Simulation summary

Q: What does BEEF-vdW give for fcc NbH2 (compare: elements)?
A: The BEEF-vdW formation energy is -0.126 eV atom⁻¹ and the BEEF-vdW ensemble standard deviation of the formation energy is 0.088 eV atom⁻¹.

Task: estimate the r2SCAN+rVV10 result for α-GeSe (Pnma).
Answer: ρ_calc 5.32 g cm⁻³ and E_coh per atom 3.59 eV atom⁻¹
Experimentally, GeSe (Pnma) has a density of 5.6 g/cm³ (orthorhombic, 298 K) and a cohesive energy of 642 kJ/mol, or 3.33 eV per atom (heats of formation).

Task: estimate the r2SCAN meta-GGA result for TaCuGa (Cmcm).
Answer: magnetic moment 0.00 μ_B/atom

Task: estimate the DFT (PBE) result for AlPb2TaO6 (No. 25).
Answer: V/N 12.6 Å3/atom